DFT results

Q: What does r2SCAN meta-GGA give for LaIr2Ge in I41/amd (remark: metallic, and in good metals electrons carry most of the heat)?
A: The Pugh ratio (K/G) is 2.63, the longitudinal sound velocity vL is 4.38 km s⁻¹, the transverse acoustic velocity is 2.20 km s⁻¹, the average elastic wave velocity vm is 2.47 km s⁻¹, the Debye temperature (ΘD) is 272 K and the theoretical minimum κL is 0.67 W/(m·K).

Q: What does HSE06 hybrid DFT give for CsIrHBr6 in P1?
A: The calculated direct band gap is 0.98 eV.

Q: What does r²SCAN + SOC give for conduction electrons in KPrS2 in R-3m?
A: The maximum S²σ/τ at 300 K is 12 ×10¹⁰ W/(m K² s), the maximum S²σ/τ at 600 K is 33 ×10¹⁰ W/(m K² s) and the maximum S²σ/τ at 900 K is 59 ×10¹⁰ W/(m K² s).

Task: estimate the r2SCAN meta-GGA result for La2BiAsO6 in Cmc21.
Answer: conduction-band density-of-states effective mass 1.1 m₀, NC (300 K) 3e+19 per cm³, ΔE to next CB 0.85 eV, hole mass 6.5 m₀, hole density-of-states effective mass 6.9 m₀ and effective DOS Nv (T = 300 K) 4.5e+20 per cm³

Task: estimate the r2SCAN meta-GGA result for Ca2CuAu3Ga4 in P-4m2.
Answer: principal component of the electric field gradient at the calcium site 1.06 ×10²¹ V/m², asymmetry parameter η of the Ca EFG tensor 0.03, magnitude of the Ca quadrupole coupling constant 1.05 MHz, highest nuclear quadrupole resonance frequency of calcium 0.224 MHz, principal component of the electric field gradient at the copper site 1.04 ×10²¹ V/m² and asymmetry parameter η of the Cu EFG tensor 0.00

Q: What does r²SCAN+U+rVV10 give for C2H9FeNO7P2 in P-1?
A: The N 2p electron count per atom (filled states) is 4.2, the band center ε_2p − E_VBM of occupied N states is -8.57 eV, the H 1s electron count per atom (filled states) is 0.5, the band center ε_1s − E_VBM of occupied H states is -7.55 eV, the Fe 3d electron count per atom (filled states) is 6.2 and the band center ε_3d − E_VBM of occupied Fe states is -3.27 eV.

Q: What does r²SCAN with hybrid band edges give for amorphous Nb0.8Hf0.2O2.4 on 4H-SiC (remark: a learned potential made the glass)?
A: The VBO (barrier for holes) is 2.25 eV.

Q: What does r²SCAN+rVV10 give for NiSb2Te5 in C2/m?
A: The density ρ is 6.72 g/cm³, the E_hull (compound itself excluded from the hull) is 50 meV/atom, the cohesive energy Ec is 3.00 eV per atom and the N(EF) is 0.30 per eV per atom.

Task: estimate the r²SCAN+rVV10 result for glassy Ge23Se68Te9 (remark: a learned potential made the glass).
Answer: density ρ 4.321 g/cm³, E 13.991 GPa, mean coordination 2.460, mean bond length 2.406 Å and formation energy E_f -0.121 eV per atom

Q: What does vdW-DF3-opt2 give for niobium triselenide in P21/m?
A: The magnetic moment per atom is 0.00 μB per atom.

Task: estimate the r²SCAN + SOC result for As2SeS2 in R-3m.
Answer: spin-orbit-induced spin splitting in the valence band 0.00 meV, linear-in-k valence-band spin-splitting parameter 0.00 eV Å, spin-orbit split-off energy of the conduction band 0.26 eV, spin splitting of the conduction band 0.00 meV and spin-splitting coefficient αCB 0.00 eV Å

Q: What does r²SCAN+U give for La2MgMnO6 in C2/m?
A: The ΔE_hull is 0.0 meV/atom and the density ρ is 6.45 g/cm³.

Task: estimate the r²SCAN+U result for LiFeO2 in Pna21 (at 600 K).
Answer: frequency ω at which the normalized cumulative κL reaches 50% 76 1/cm and frequency ω at which the normalized cumulative κL reaches 90% 183 1/cm

Task: estimate the GGA-PBEsol result for a neutral missing Cd atom (next to 4 S) in Cd5S4Se in I-4 (30-atom cell).
Answer: calculated largest gap near EF 1.062 eV and calculated HOMO-LUMO gap 0.000 eV

Task: estimate the r2SCAN meta-GGA result for lautite (CuAsS) (at 300 K).
Answer: phononic part of the thermal conductivity 8.5 W/(m·K), κL (isotopically pure) 8.6 W/(m·K), phonon thermal conductivity for a grain size of 100 nm 3.9 W/(m·K), lattice component of thermal diffusivity 4.3 mm²/s, CV per unit volume 1.98 MJ/(m³ K) and heat-capacity-weighted anharmonic linewidth (% of frequency) 2.2

Task: estimate the r²SCAN+U result for SrFeO2Cl in C2/m.
Answer: calculated band gap Eg 2.66 eV